lutetium nickelate perovskite (P21/c) by r²SCAN+U (remark: not an altermagnet) -> spin polarisation of a current along its best direction 0.00 %, largest altermagnetic splitting 0.00 eV, mean altermagnetic splitting 0.000 eV
V2AlO4 (I41/amd) by r²SCAN+U -> spin polarisation of a current along its best direction 76 %, largest altermagnetic splitting 0.96 eV, mean altermagnetic splitting 0.095 eV